Computed values

[r2SCAN] Mo₂S₃ on top of SiGe(110): interfacial energy per unit area (γ_int) = 0.66 J m⁻²
[r²SCAN with HSE06 band edges] CuBSeS [Cc], F-on-Se substitution: ε(+/0) − E_v = 1.35 eV, E_c − ε(+/0) = 1.03 eV, ε(0/-) − E_v = 1.57 eV, E_c − ε(0/-) = 0.80 eV
[r2SCAN] La₄SiO₈ [Pnma]: maximum phonon wavenumber = 904 cm⁻¹, maximum longitudinal phonon frequency at the Gamma point = 904 cm⁻¹, DOS-weighted average phonon frequency ω_av = 329 cm⁻¹, first-moment Debye temperature = 632 K, largest phonon DOS gap = 236 cm⁻¹, E_ZPE = 61.3 meV/atom
[BLYP] Pt5In, (010) film, about 12 Å thick: work function φ = 4.98 eV